CrPd₅ in P-62m, #189 | r2SCAN | net moment: 0.00 μB per formula unit
ZrMnSi₂ in Pbam, #55 | r2SCAN | net moment: 0.00 μB per formula unit